DFT results

When Ta8Nb2MoW (I4/mmm, no. 139) is calculated with r2SCAN, the unit cell volume is 423.5 Å³ and the number of formula units Z is 2. We ran HSE06 on Sr2CaTeO6 (P2_1/c, no. 14) and found that its unit cell volume (Z = 2) is 278.4 Å³. When Tl3SbO3 (P2_13, no. 198) is calculated with r2SCAN+rVV10, the unit cell volume (28 atoms) is 620.8 Å³. When AlN (Fm-3m) is calculated with PBEsol, the unit cell volume is 66.67 Å³, the number of atoms in the cell is 8 and the volume per atom is 8.334 Å³. When RaAgPoF (P4/nmm, no. 129) is calculated with N12, the unit cell volume (Z = 2) is 215.7 Å³. We ran rVV10 on Sr2SCl2 (R-3m, no. 166) and found that its unit cell volume (hexagonal axes, 15 atoms) is 444.8 Å³ and its volume per atom is 29.65 Å³. We ran r2SCAN on Heusler YPd2Sn and found that its unit cell volume (Z = 4) is 307.8 Å³. When MnPtNi2N (P4/mmm) is calculated with HSE06 (remark: doubtful), the unit cell volume (Z = 1) is 58.21 Å³. We ran HSE06 on Au2ZnGeSe4 (Pmn2_1, no. 31) and found that its unit cell volume is 413.5 Å³ and its number of atoms in the cell is 16. When Ti6MnRu5 (Immm, no. 71) is calculated with r2SCAN, the unit cell volume (24 atoms) is 340.6 Å³. When Sr2Ga7Ge (P-4m2) is calculated with r2SCAN, the unit cell volume is 212.9 Å³, the number of formula units Z is 1 and the volume per atom is 21.29 Å³. When Zr4Ta9C11 (P-1, no. 2) is calculated with r2SCAN, the unit cell volume (Z = 1) is 301.2 Å³. We ran PET-OMat-S (machine-learned potential) on CsSnI2Br perovskite (P4/mmm, no. 123) and found that its unit cell volume is 234.7 Å³, its number of atoms in the cell is 5 and its volume per atom is 46.93 Å³. When NiSn (P6_3/mmc, no. 194) is calculated with r2SCAN, the unit cell volume is 68.00 Å³ and the number of atoms in the cell is 4. When Zr2S3Se (P-6m2, no. 187) is calculated with PBE+D3(BJ), the unit cell volume is 267.4 Å³, the number of formula units Z is 2 and the volume per atom is 22.28 Å³. When MoAl3Cu2 (P4/mmm, no. 123) is calculated with PET-MAD-S 1.6 (machine-learned potential), the unit cell volume is 82.00 Å³ and the number of formula units Z is 1. We ran HSE12s on Mg2Er (Fd-3m, no. 227) (remark: doubtful) and found that its unit cell volume (24 atoms) is 621.9 Å³. We ran revPBE+D3(BJ) on ordered AlAs0.5Sb0.5 (R3m, no. 160) and found that its unit cell volume (hexagonal axes) is 305.4 Å³ and its number of atoms in the cell is 12. We ran r2SCAN on Cs2Hg2O3 (Imm2, no. 44) and found that its unit cell volume (14 atoms) is 418.9 Å³. We ran r2SCAN+rVV10 on BaSe2S (P-42_1m, no. 113) and found that its unit cell volume (8 atoms) is 219.2 Å³. We ran r2SCAN+U on NiGeO3 (R3c, no. 161) and found that its unit cell volume (hexagonal axes, 30 atoms) is 283.5 Å³. We ran r2SCAN on NbMn (Pm-3m, no. 221) and found that its unit cell volume (Z = 1) is 28.40 Å³. We ran r2SCAN on MgAu2O4 (I4_1/a, no. 88) and found that its unit cell volume is 331.5 Å³, its number of formula units Z is 4 and its volume per atom is 11.84 Å³. We ran MS1 on KCuF2 (I-42d) and found that its unit cell volume (16 atoms) is 257.0 Å³.